DFT results

Ti4TaAl5 in P4/mmm (ε_biax = +1.6% in the (001) plane) was studied in EAM (force field), where its E_strained − E_unstrained equals 2.876 meV/atom and its mean in-plane stress σ_∥ (positive = tensile) equals 1.579 GPa.
C5H9LuN2O8 in C222_1 was studied in HSE06 hybrid DFT, where its theoretical direct band gap equals 6.38 eV and its bandgap calculated with spin–orbit coupling (SOC) equals 6.28 eV.
a Pt2Te3(0001)/K2Pt(111) junction was studied in r²SCAN+rVV10 (remark: this method failed a lab check: work of separation), where its work of separation per unit area equals 0.33 J/m2.
Cl substituting for Se (next to 1 Sn and 2 W) in a sheet of W2SnS4Se2 (25% Cl) was studied in r2SCAN meta-GGA (remark: doubtful: the result may have an error that comes from the set-up or the analysis), where its mean dopant–neighbour distance over the 3 closest atoms equals 2.678 Å.
Within DFT (PBEsol), GeNb2SiSb2 in P-4m2 is found to have a cell volume per atom of 18.3 A^3/atom.
Within r²SCAN+rVV10, Li2TlSbCl6 in R-3 is found to have a ⟨V_Bader⟩(Li) of 3.7 Å³, a ⟨V_Bader⟩(Tl) of 33.0 Å³, a ⟨V_Bader⟩(Sb) of 18.3 Å³ and a ⟨V_Bader⟩(Cl) of 31.7 Å³.
Within PBE0, rock-salt YbS in Fm-3m is found to have a total (electronic + ionic) dielectric constant of 12.8. When it is measured, the static permittivity is 9.6 (77 K).
Within r2SCAN meta-GGA, HfTaNb14 in Cmmm is found to have a cell volume per atom of 18.2 A^3/atom.